First-principles data

Calculations on AuAgCs4Sb2 (space group C2/m, No. 12) with r2SCAN+rVV10 yield a unit cell volume (Z = 2) of 648.8 Å³.

With GGA-PBEsol, we obtain for CAS2 (CaAl2Si2O8) (space group P-3, No. 147) a conventional cell volume (13 atoms) of 167.2 Å³.

With PET-OMAD-S (machine-learned potential), we obtain for cadmium diarsenide (CdAs2) (space group I4_122, No. 98) a unit cell volume (12 atoms) of 297.4 Å³.

With LAK, we obtain for RuGe (space group Pm-3m, No. 221) a unit cell volume of 28.30 Å³ and a number of atoms in the cell of 2.